compound & symmetry & case & method & result \\
\hline
PbZrO4 & P2/c & element: Zr & harmonic phonons in HSE06 (as a correction to r2SCAN's) & upper edge divided by lower edge of the lowest-frequency gap in the HSE06 phonon spectrum (set to 1 without a gap) 1; zero-point vibrational energy calculated with HSE06 62.6 meV per atom; lattice vibrational entropy at 298 K from HSE06 harmonic phonons 122.4 J/(mol K); heat capacity at 298 K in the harmonic approximation (HSE06) 117.6 J/(mol K); HSE06 Zr-projected mean phonon frequency 217 cm^-1; HSE06 mean force constant of Zr 320 N/m \\
Ni$_{5}$Cu & P$\bar{6}$m2 & - & PBEsol+DMFT & electronic heat capacity coefficient 138.90 mJ/(mol K²) \\
Nb$_{2}$RuSi$_{2}$ & P4/mbm & - & PBEsol+DMFT & electronic heat capacity coefficient 1.410 mJ/(mol K²) \\
Cu3Au-type Pd$_{3}$Sn & - & - & PBEsol+DMFT & electronic heat capacity coefficient 1.560 mJ/(mol K²) \\